Calculated properties

## V3CoIr6 [P2_1/m]
r2SCAN results
ΔE_hull: 58 meV atom⁻¹
crystal binding energy relative to isolated atoms: 6.61 eV per atom
density of states at the Fermi level: 0.57 per eV per atom
γ_bare: 13.5 mJ/(mol K²)
mass density: 16.76 g/cm³
ΔH_f (incl. SOC): -0.456 eV per atom

## Y6P5Se [C2/m]
r2SCAN results
ΔE_hull: 0.0 meV atom⁻¹
crystal binding energy relative to isolated atoms: 5.64 eV per atom
density of states at the Fermi level: 0.16 per eV per atom
γ_bare: 4.6 mJ/(mol K²)
mass density: 4.60 g/cm³

## Sc5FeZn4(110) [P4/mmm], 4.6 Å thick
PBEsol+DMFT results
electronic specific heat coefficient C_el/T: 39.92 mJ/(mol K²)

## La6AsTe3S2 [C2/m]
r²SCAN+rVV10 results
ΔE_hull: 6 meV atom⁻¹
crystal binding energy relative to isolated atoms: 5.58 eV per atom
density of states at the Fermi level: 0.40 per eV per atom
γ_bare: 11.3 mJ/(mol K²)
mass density: 6.24 g/cm³
ΔH_f (incl. SOC): -2.065 eV per atom